Q: What does PET-OMAD-S (machine-learned potential) give for Na8S3O (space group Pm-3m, cubic)?
A: The cell volume V (Z = 1) is 247.7 Å³.

Q: What does SevenNet-0 (machine-learned potential) give for fcc Ag?
A: The cell volume (4 atoms) is 72.37 Å³ and the volume per atom is 18.09 Å³.

Task: estimate the HSE06 hybrid DFT result for MgZrAg (space group P63/mmc, hexagonal).
Answer: unit cell volume 119.3 Å³, number of atoms in the cell 6 and volume per atom 19.89 Å³

Q: What does r2SCAN meta-GGA give for VAu5 (space group C2/m, monoclinic)?
A: The volume of the conventional unit cell (Z = 2) is 206.2 Å³.

Task: estimate the r2SCAN+U result for TaW3O12(NO2) (space group C2, monoclinic).
Answer: cell volume V (38 atoms) 554.0 Å³

Task: estimate the LAK result for FePtNi2 (space group C2/m, monoclinic).
Answer: unit cell volume (8 atoms) 104.0 Å³ and volume per atom 13.00 Å³

Task: estimate the r2SCAN meta-GGA result for Zr2OsPdSb2 (space group I-42d, tetragonal).
Answer: cell volume V 511.7 Å³ and number of formula units Z 4

Q: What does DFT (PBEsol) give for Rh4Pd3 (space group R-3m, rhombohedral)?
A: The volume of the conventional unit cell (hexagonal axes, Z = 3) is 292.7 Å³.

Task: estimate the SevenNet-l3i5+D3(BJ) (machine-learned potential) result for BiNO2F6 (space group Cmmm, orthorhombic).
Answer: cell volume V 307.6 Å³ and number of atoms in the cell 20

Q: What does SevenNet-0 (machine-learned potential) give for TaCo2Al (space group Fm-3m, cubic)?
A: The cell volume V (Z = 4) is 211.2 Å³.

Q: What does r2SCAN meta-GGA give for IrGe (space group Pnma, orthorhombic)?
A: The unit cell volume (8 atoms) is 125.3 Å³ and the volume per atom is 15.66 Å³.

Q: What does HSE06 hybrid DFT give for Ti2Nb4CN5 (space group P3m1)?
A: The cell volume (12 atoms) is 125.5 Å³.

Q: What does r2SCAN+rVV10 give for NaGaSnP2 (space group P63mc)?
A: The unit-cell volume is 226.6 Å³ and the number of atoms in the cell is 10.

Q: What does r2SCAN+U give for AgCuNi2F8 (space group Cmmm, orthorhombic)?
A: The cell volume V is 289.0 Å³, the number of atoms in the cell is 24 and the volume per atom is 12.04 Å³.

Q: What does r2SCAN+rVV10 give for SrTeO4 (space group P2/c, monoclinic)?
A: The conventional cell volume (12 atoms) is 172.8 Å³.

Q: What does PET-OMat-S (machine-learned potential) give for Ru2Nb2C3 (space group P-1, triclinic)?
A: The cell volume V (7 atoms) is 85.14 Å³.

Q: What does rev-vdW-DF2 give for LaClAt2 (space group R3m, rhombohedral)?
A: The cell volume (hexagonal axes, Z = 3) is 468.5 Å³.

Task: estimate the r2SCAN+U result for InVO3 (space group C2, monoclinic).
Answer: unit cell volume (80 atoms) 940.0 Å³

Task: estimate the DFT (PBEsol) result for Al4RhNi (space group I422, tetragonal).
Answer: cell volume 176.7 Å³ and number of formula units Z 2

Q: What does DFT (PBEsol) give for SnBi2Se2Te2 (space group I-4m2, tetragonal)?
A: The unit cell volume is 430.4 Å³, the number of atoms in the cell is 14 and the volume per atom is 30.74 Å³.

Q: What does MACE-MPA-0 (machine-learned potential) give for Si4GeSn3 (space group Cm, monoclinic)?
A: The conventional cell volume is 413.9 Å³, the number of formula units Z is 2 and the volume per atom is 25.87 Å³.

Task: estimate the rev-vdW-DF2 result for AsS3F (space group Pc, monoclinic) (remark: doubtful: it relaxed to a cell whose proportions differ from the given one's by over 8%).
Answer: unit cell volume (10 atoms) 230.5 Å³

Task: estimate the r2SCAN+U result for InCr(BF4)2 (space group C2/m, monoclinic).
Answer: unit cell volume (24 atoms) 355.2 Å³ and volume per atom 14.80 Å³

Q: What does DFT (PBEsol) give for Sr3Mg2Bi4 (space group C2/m, monoclinic)?
A: The cell volume is 586.9 Å³ and the number of formula units Z is 2.